At the DFT-PBEsol level, Fr2AgScBr2Cl4 (I4/mmm) shows a static k value of 11.0.

At the DFT-PBEsol level, orthorhombic BaHgSe2 (Amm2, #38) (+2% [100] uniaxial strain, lateral dimensions fixed) (remark: doubtful) shows a static k value of 15.2.

According to DFT-PBEsol, monoclinic BaSrH3Cl (C2/m, #12) has a static k value of 11.5.

According to r²SCAN and PBEsol, orthorhombic KGd2CuS4 (Cmcm, #63) has a static k value of 15.1.

According to r²SCAN and HSE06, monoclinic MgP3O9 (Cc, #9) has a static k value of 10.4.

According to r²SCAN+U and HSE06, monoclinic ZrV(PO4)2 (C2/m, #12) has a static k value of 9.4.

According to r²SCAN and r²SCAN+rVV10, monoclinic In2SiTe6 (C2/c, #15) has a static k value of 30.0.

According to r²SCAN and r²SCAN+rVV10, trigonal SrMg2Bi2 (P-3m1, #164) has a static k value of 15.5.